DFT results

Within HSE06 hybrid DFT, holes trapped by the film itself in a-Si33.33O66.67 (remark: this method failed its lab check; a learned potential made the glass; HSE06 spreads holes too much in silica; often metastable) is found to have a standard deviation of the (+1/0) trap level above EV among sites of 0.14 eV. Substitutional vanadium on the Al site in a-Al50N50 was studied in HSE06 hybrid DFT (remark: this method failed its lab check in oxides; a learned potential made the glass), where its standard deviation of the (+2/+1) trap level above EV among sites equals 0.28 eV, its standard deviation of the (+1/0) trap level above EV among sites equals 0.38 eV and its standard deviation of the (0/-1) trap level above EV among sites equals 0.41 eV.